Computed values

Ba$_{2}$(Se$_{2}$O$_{5}$)(SeO$_{3}$) (P$\bar{1}$, no. 2); r2SCAN shifted to the HSE06 gap; photon energy hν at the 1 per micron onset of direct absorption: 4.79 eV; calculated blueshift of the absorption onset from the bandgap: 0.07 eV; photon energy hν at the 10 per micron onset of direct absorption: 5.11 eV; coefficient of direct absorption for 589 nm light: 0.00 per μm; ideal solar cell efficiency η (thickness L = 0.5 μm, direct absorption): 0.0 %
C19H20Ru (P-1); r2SCAN+rVV10 shifted to the HSE06 gap; photon energy hν at the 1 per micron onset of direct absorption: 3.26 eV; calculated blueshift of the absorption onset from the bandgap: 0.04 eV; photon energy hν at the 10 per micron onset of direct absorption: 3.39 eV; coefficient of direct absorption for 589 nm light: 0.00 per μm; ideal solar cell efficiency η (thickness L = 0.5 μm, direct absorption): 2.5 %
LaY$_{15}$O$_{24}$ (C2, no. 5); r2SCAN shifted to the HSE06 gap; photon energy hν at the 1 per micron onset of direct absorption: 5.62 eV; calculated blueshift of the absorption onset from the bandgap: 0.10 eV; photon energy hν at the 10 per micron onset of direct absorption: 6.36 eV; coefficient of direct absorption for 589 nm light: 0.00 per μm; ideal solar cell efficiency η (thickness L = 0.5 μm, direct absorption): 0.0 %
Rb$_{2}$FeO$_{4}$ (Pnma, no. 62); r2SCAN+U shifted to the HSE06 gap; photon energy hν at the 1 per micron onset of direct absorption: 3.57 eV; calculated blueshift of the absorption onset from the bandgap: 0.00 eV; photon energy hν at the 10 per micron onset of direct absorption: 3.70 eV; coefficient of direct absorption for 589 nm light: 0.00 per μm; ideal solar cell efficiency η (thickness L = 0.5 μm, direct absorption): 1.0 %